First-principles data

We ran MACE-MPA-0 (machine-learned potential) on GeSi9 (space group R3m) and found that its conventional cell volume (hexagonal axes, 30 atoms) is 620.7 Å³.

We ran DFT-PBEsol on monoclinic TiW₃ (space group P2/m) and found that its conventional cell volume (Z = 1) is 62.29 Å³.

We ran DFT (r2SCAN) on hexagonal O₁₁SrTa₄ (space group P6₃22) and found that its conventional cell volume is 421.9 Å³ and its number of atoms in the cell is 32.

We ran DFT-PBEsol on orthorhombic Co₂CuO₅Sr₂ (space group Amm2) (remark: doubtful) and found that its conventional cell volume is 256.1 Å³, its number of formula units Z is 2 and its volume per atom is 12.80 Å³.

When CaCu5-type LaNi5 (space group P6/mmm) is calculated with CHGNet 0.3.0 (machine-learned potential), the conventional cell volume (Z = 1) is 85.20 Å³.

When orthorhombic GaIn₃La₄Zn₈ (space group Fmm2) is calculated with SevenNet-0 (machine-learned potential), the conventional cell volume is 1415 Å³ and the number of formula units Z is 4.

We ran DFT (r2SCAN) on trigonal AuGeTh (space group P3m1) and found that its conventional cell volume (3 atoms) is 69.03 Å³.

We ran DFT-PBEsol on cubic LaNi₄Y (space group F-43m) and found that its conventional cell volume (24 atoms) is 366.2 Å³ and its volume per atom is 15.26 Å³.